Simulation summary

## tetragonal Mo2MnB2 (201) surface (P4/mbm, tetragonal)
r2SCAN results
specific surface energy: 3.0 J m-2

## triclinic LaAg(SeO4)2 (01-1) surface (P-1, triclinic), outermost layer O, subsurface a half layer of O, LaSe and O, from the bulk band edges
r2SCAN results
E_vac − E_VBM: 6.6 eV